Computed values

Compound; Symmetry; Method; Remark; Result
monoclinic Ba1 O6 Sr1 Ti2; Cm; rigid-ion Morse (force field); doubtful; "volume of the unit cell 249.0 Å³; number of atoms in the cell 20"
Ca2AgNiN2; Pmmm; r2SCAN; -; "volume of the unit cell 95.76 Å³; number of atoms in the cell 6; volume per atom 15.96 Å³"
rhombohedral Fe1 Ni1; R-3m; PET-OMat-S (machine-learned potential); -; "conventional cell volume (hexagonal axes) 67.31 Å³; number of atoms in the cell 6; volume per atom 11.22 Å³"
orthorhombic Ge1 Pd2 Si1; Pmn2_1; PBEsol; -; "cell volume V 121.7 Å³; number of formula units Z 2"
monoclinic Cd1 In4 Sb4 Se1; Cm; HSE06+D3; -; volume of the conventional unit cell (20 atoms) 645.4 Å³
tetragonal Cu4 K1 O3; P4/mmm; MACE-MPA-0 (machine-learned potential); -; conventional cell volume (Z = 1) 111.5 Å³
rhombohedral H1 I2 Sc1; R3m; LDA; -; "unit cell volume (hexagonal axes) 263.7 Å³; number of formula units Z 3"
monoclinic O6 Os1 Pb2 Zn1; C2/m; r2SCAN; -; "volume of the unit cell 251.6 Å³; number of atoms in the cell 20"
K2BiNi3O8; P21/c; r2SCAN+U; -; "conventional cell volume 790.7 Å³; number of formula units Z 4; volume per atom 14.12 Å³"
thortveitite-type In2Ge2O7; C2/m; MACE-MPA-0 (machine-learned potential); -; "cell volume V 296.5 Å³; number of atoms in the cell 22"
Hf6N6TeS2; P-31m; HSE06; -; volume of the conventional unit cell (Z = 1) 224.8 Å³
monoclinic Mg3 Te4 Zn1; Cm; r2SCAN; -; volume of the unit cell (16 atoms) 519.8 Å³
tetragonal Bi1 F6 K1; P4_2/mcm; r2SCAN; -; "unit cell volume 280.8 Å³; number of atoms in the cell 16; volume per atom 17.55 Å³"
Rb2CoBr4; Pnma; r2SCAN+U+rVV10; -; volume of the conventional unit cell (28 atoms) 953.7 Å³
tetragonal Ca1 Mg1 Si2 Zn1; I-4m2; HSE06; -; unit-cell volume (Z = 2) 197.5 Å³
K2Pt(CN)6; P-31m; r2SCAN; -; "unit-cell volume 320.1 Å³; number of atoms in the cell 15"